1. intermetallic CaTiIr2Al in I-4m2, tetragonal: r2SCAN states at the Fermi level per eV per atom of its element (Ca 3d) 0.26, states at the Fermi level per eV per atom of its element (Ti 3d) 0.86, states at the Fermi level per eV per atom of its element (Ir 5d) 0.28, states at the Fermi level per eV per atom of its element (Al 3p) 0.26
2. calcium cobalt boride (CaCo4B4) in P42/n, tetragonal: r2SCAN states at the Fermi level per eV per atom of its element (Ca 3d) 0.11, states at the Fermi level per eV per atom of its element (Co 3d) 0.54, states at the Fermi level per eV per atom of its element (B 2p) 0.087
3. intermetallic Ti5MoZn4 in P4/mmm, tetragonal: r2SCAN states at the Fermi level per eV per atom of its element (Ti 3d) 0.78, states at the Fermi level per eV per atom of its element (Mo 4d) 0.63, states at the Fermi level per eV per atom of its element (Zn 3d) 0.011
4. intermetallic ScAgIn in P-62m, hexagonal: r2SCAN states at the Fermi level per eV per atom of its element (Sc 3d) 0.76, states at the Fermi level per eV per atom of its element (Ag 4d) 0.052, states at the Fermi level per eV per atom of its element (In 5s) 0.025, states at the Fermi level per eV per atom of its element (In 5p) 0.16
5. intermetallic Sr2Mg12Al7 in P-3, trigonal: r2SCAN states at the Fermi level per eV per atom of its element (Sr 4d) 0.48, states at the Fermi level per eV per atom of its element (Al 3p) 0.53
6. sodium cerium tin selenide (Na2CeSnSe4) in P2/m, monoclinic: r2SCAN+rVV10 states at the Fermi level per eV per atom of its element (Ce 5d) 0.27, states at the Fermi level per eV per atom of its element (Ce 4f) 4.68, states at the Fermi level per eV per atom of its element (Sn 5s) 0.82, states at the Fermi level per eV per atom of its element (Sn 5p) 0.024, states at the Fermi level per eV per atom of its element (Se 4p) 0.39
7. intermetallic Ta3V8Mo in P3m1, trigonal: r2SCAN states at the Fermi level per eV per atom of its element (Ta 5d) 0.21, states at the Fermi level per eV per atom of its element (V 3d) 0.59, states at the Fermi level per eV per atom of its element (Mo 4d) 0.24
8. intermetallic Nd3MnBi5 in P63/mcm, hexagonal: r2SCAN+rVV10 states at the Fermi level per eV per atom of its element (Nd 5d) 0.32, states at the Fermi level per eV per atom of its element (Mn 3d) 0.19, states at the Fermi level per eV per atom of its element (Bi 6s) 0.014, states at the Fermi level per eV per atom of its element (Bi 6p) 0.39